## ZrFeSr2O6 in #225
DFT (r2SCAN) results
AFM–PM transition temperature T_N: 348 K
T_MF: 468 K
T_CW: 350 K
spin-wave bandwidth: 118 meV
speed of the fastest magnons: 16 km s⁻¹

## IrCoV in #194
DFT (r2SCAN) results
AFM–PM transition temperature T_N: 384 K
T_MF: 577 K
T_CW: -732 K
spin-wave bandwidth: 372 meV
speed of the fastest magnons: 79 km s⁻¹

## CoFeBaAs2 in #119
DFT (r2SCAN) results
AFM–PM transition temperature T_N: 564 K
T_MF: 942 K
T_CW: -518 K
spin-wave bandwidth: 231 meV
speed of the fastest magnons: 85 km s⁻¹
smallest spin wave velocity: 36 km s⁻¹

## SnTaRu2 in #139
DFT (r2SCAN) results
AFM–PM transition temperature T_N: 282 K
T_MF: 415 K
T_CW: 356 K
spin-wave bandwidth: 711 meV

## IrZnSr2O6 in #2
DFT (r2SCAN) results
AFM–PM transition temperature T_N: 60 K
T_MF: 102 K
T_CW: -225 K
spin-wave bandwidth: 31 meV
speed of the fastest magnons: 19 km s⁻¹
smallest spin wave velocity: 6.4 km s⁻¹

## AgTeO4 in #29
DFT (r2SCAN) results
AFM–PM transition temperature T_N: 87 K
T_MF: 145 K
T_CW: -111 K
spin-wave bandwidth: 138 meV
smallest spin wave velocity: 11 km s⁻¹

## TlCuMnSe2 in I-4m2
DFT (r2SCAN) results
AFM–PM transition temperature T_N: 205 K
T_MF: 481 K
T_CW: -475 K
spin-wave bandwidth: 54 meV
speed of the fastest magnons: 23 km s⁻¹
smallest spin wave velocity: 0.26 km s⁻¹

## Al4NiFe2 in #139
DFT (r2SCAN) results
AFM–PM transition temperature T_N: 1200 K
T_MF: 1360 K
spin-wave bandwidth: 489 meV
smallest spin wave velocity: 110 km s⁻¹

## RuP2O7 in #2
DFT (r2SCAN) results
AFM–PM transition temperature T_N: 35 K
T_MF: 54 K
T_CW: -55 K
spin-wave bandwidth: 16 meV
speed of the fastest magnons: 7.8 km s⁻¹
smallest spin wave velocity: 2.8 km s⁻¹

## MnIn(BO3)2 in P-1
r2SCAN+U results
AFM–PM transition temperature T_N: 17 K
T_MF: 29 K
T_CW: 5.2 K
spin-wave bandwidth: 5.8 meV
speed of the fastest magnons: 1.5 km s⁻¹
smallest spin wave velocity: 0.39 km s⁻¹

## Gd2MgO2Se2 in P42/nmc
DFT (r2SCAN) results
AFM–PM transition temperature T_N: 2.1 K
T_MF: 11 K
T_CW: -26 K
spin-wave bandwidth: 0.84 meV
speed of the fastest magnons: 0.15 km s⁻¹
smallest spin wave velocity: 0.06 km s⁻¹

## olivine-type Mn2SiS4 in Pnma
DFT (r2SCAN) results
AFM–PM transition temperature T_N: 119 K
T_MF: 201 K
T_CW: -318 K
spin-wave bandwidth: 31 meV
speed of the fastest magnons: 6.8 km s⁻¹